Simulation summary

We ran DFT (r2SCAN) on tetragonal MgNi5Ga2 (space group I4/mmm, #139) and found that its quadrupole coupling size (Ga) is 7.57 MHz and its highest NQR line (Ga) is 3.78 MHz.